Calculated properties

r2SCAN run on La4AlGe3 (Pmm2) finished: N(EF) = 0.53 per eV per atom
r2SCAN run on BaAg2In3 (C2/m) finished: N(EF) = 0.37 per eV per atom
r2SCAN+U run on Ba2MnScO6 (Fm-3m) finished: N(EF) = 0.40 per eV per atom
r2SCAN run on Mg4ZrAu5 (P4/mmm) finished: N(EF) = 0.33 per eV per atom
r2SCAN run on YTiSb (P4/nmm) finished: N(EF) = 0.62 per eV per atom
r2SCAN run on RhPdSb4 (P2_1/c) finished: N(EF) = 0.48 per eV per atom
r2SCAN run on Y3Rh2In3 (P-62m) finished: N(EF) = 0.55 per eV per atom
r2SCAN run on MgCo6As2P2 (Amm2) finished: N(EF) = 0.36 per eV per atom
r2SCAN+rVV10 run on La4SnAs2 (I-42d) finished: N(EF) = 0.90 per eV per atom
r2SCAN run on LaPtPO (P4/nmm) finished: N(EF) = 0.32 per eV per atom
r2SCAN run on Rh2IrSn4 (C2/m) finished: N(EF) = 0.40 per eV per atom
r2SCAN run on BaZnSn (P6_3/mmc) finished: N(EF) = 0.16 per eV per atom
r2SCAN run on Ag3In (I4/mmm) finished: N(EF) = 0.27 per eV per atom
r2SCAN run on MgTi3Ni4 (R-3m) finished: N(EF) = 0.75 per eV per atom
r2SCAN run on Cr2Ni6Pd (C2/m) finished: N(EF) = 1.09 per eV per atom
r2SCAN run on CaAu2Si2 (P4/nmm) finished: N(EF) = 0.33 per eV per atom